Computed values

We ran DFT-r2SCAN on orthorhombic Os₂Ru [Cmcm] and found that its volumetric mass density is 19.26 g cm⁻³, its formation energy with respect to competing phases is -2 meV per atom, its cohesive energy is 7.52 eV per atom and its total density of states (TDOS) at E_F is 0.64 per eV per atom.
We ran DFT-r2SCAN on tetragonal PdTc₂Zr₃ [P4/mmm] and found that its volumetric mass density is 8.87 g cm⁻³, its formation energy with respect to competing phases is -17 meV per atom, its cohesive energy is 6.19 eV per atom and its total density of states (TDOS) at E_F is 0.34 per eV per atom.
We ran DFT-r2SCAN on In2O [P63mc] and found that its volumetric mass density is 6.751 g cm⁻³, its average distance from each atom to its closest neighbor is 2.414 Å, its length of lattice vector a is 3.206 Å, its lattice constant c is 13.57 Å and its average In-site bond length (3 nearest neighbors) is 2.422 Å. As measured, In2O (phase not stated) has a density of 6.99 g/cm³.
When tetragonal In₂MgGeN₄ [I-42m] is calculated with DFT-r2SCAN, the volumetric mass density is 5.84 g cm⁻³, the formation energy with respect to competing phases is 40 meV per atom and the cohesive energy is 4.07 eV per atom.